YbPdGa2 in Cmcm by r²SCAN => single-axis rms displacement u_rms (Yb, 298 K) 0.096 Å, single-axis rms displacement u_rms (Pd, 298 K) 0.094 Å, single-axis rms displacement u_rms (Ga, 298 K) 0.098 Å
Pt2GaCrO8 in Cmmm by r²SCAN => single-axis rms displacement u_rms (Pt, 298 K) 0.046 Å, single-axis rms displacement u_rms (Ga, 298 K) 0.062 Å, single-axis rms displacement u_rms (Cr, 298 K) 0.055 Å, single-axis rms displacement u_rms (O, 298 K) 0.070 Å
Rb2AgVSe4 in Fddd by r²SCAN+rVV10 => single-axis rms displacement u_rms (Rb, 298 K) 0.183 Å, single-axis rms displacement u_rms (Ag, 298 K) 0.173 Å, single-axis rms displacement u_rms (V, 298 K) 0.122 Å, single-axis rms displacement u_rms (Se, 298 K) 0.152 Å
KZnAs in P-6m2 by r²SCAN+rVV10 => single-axis rms displacement u_rms (K, 298 K) 0.135 Å, single-axis rms displacement u_rms (Zn, 298 K) 0.106 Å, single-axis rms displacement u_rms (As, 298 K) 0.116 Å